At the r2SCAN+rVV10 level, Bi2RuLa4 [I4/mmm] shows a shortest La–Ru distance of 2.58 Å and a shortest La–Bi distance of 3.31 Å.
According to r2SCAN meta-GGA, Sc5Ru4Ge [P4/mmm] has a shortest Sc–Ru distance of 2.70 Å and a shortest Sc–Ge distance of 2.86 Å.
At the r2SCAN meta-GGA level, PdCdCs2F6 [I4/mmm] shows a shortest Pd–F distance of 1.99 Å, a shortest Cd–F distance of 2.10 Å and a shortest Cs–F distance of 3.06 Å.
According to r2SCAN+rVV10, In2DyNaCl6 [R3] has a shortest Dy–Cl distance of 2.61 Å, a shortest Na–Cl distance of 2.70 Å and a shortest In–Cl distance of 3.19 Å.
At the r2SCAN meta-GGA level, Tm2NdLi3Se6 [C2/m] shows a shortest Li–Se distance of 2.76 Å, a shortest Tm–Se distance of 2.82 Å and a shortest Nd–Se distance of 2.93 Å.
At the r2SCAN meta-GGA level, Al4Ag2Mg3 [C2/m] shows a shortest Ag–Al distance of 2.64 Å, a shortest Al–Al distance of 2.68 Å and a shortest Mg–Ag distance of 2.84 Å.
According to r2SCAN meta-GGA, Ti4C2P [Cmcm] has a shortest Ti–C distance of 2.09 Å and a shortest Ti–P distance of 2.42 Å.
According to r2SCAN+U, Co3YRa2O7 [P2/m] has a shortest Co–O distance of 1.87 Å, a shortest Y–O distance of 2.42 Å and a shortest Ra–O distance of 2.80 Å.
At the r2SCAN meta-GGA level, SrLaGaGe [Amm2] shows a shortest Ga–Ge distance of 2.65 Å, a shortest La–Ge distance of 3.23 Å and a shortest Sr–Ga distance of 3.26 Å.
At the r2SCAN meta-GGA level, YCoAl4 [Pmma] shows a shortest Co–Al distance of 2.28 Å and a shortest Y–Co distance of 2.86 Å.
At the r2SCAN meta-GGA level, Ni12TaGe3 [P4/mmm] shows a shortest Ni–Ge distance of 2.47 Å, a shortest Ni–Ni distance of 2.50 Å and a shortest Ta–Ni distance of 2.52 Å.
According to r2SCAN+rVV10, C9H9N3O6 [P-1] has a shortest C–H distance of 1.08 Å, a shortest C–O distance of 1.21 Å, a shortest O–N distance of 1.22 Å, a shortest C–N distance of 1.30 Å and a shortest C–C distance of 1.34 Å.